DFT results

* SnTiO3 [Imma]: DFT (r2SCAN) unit cell volume 241.4 Å³, number of formula units Z 4
* Cu2Cd3Cl8 [C2/m]: r2SCAN+rVV10 unit cell volume (26 atoms) 588.6 Å³, volume per atom 22.64 Å³
* AsOF [P21]: DFT-LDA (remark: doubtful: it relaxed to a cell whose proportions differ from the given one's by over 8%) unit cell volume (Z = 2) 85.18 Å³, volume per atom 14.20 Å³
* Ga2Al2AsP2Sb [Pm]: PET-MAD-S 1.6 (machine-learned potential) unit cell volume (8 atoms) 184.8 Å³, volume per atom 23.10 Å³
* NbCr2C2N [Amm2]: optPBE-vdW unit cell volume (Z = 2) 112.4 Å³, volume per atom 9.369 Å³
* Ta3NbRu2 [Amm2]: r2SCAN+D3(BJ)-ATM+SOC unit cell volume 196.5 Å³, number of formula units Z 2, volume per atom 16.37 Å³
* Ta4CoNi [Cmme]: EAM (force field) unit cell volume 373.9 Å³, number of formula units Z 4
* Mg8ZrHg7 [Pmm2]: DFT (r2SCAN) unit cell volume (16 atoms) 330.2 Å³, volume per atom 20.64 Å³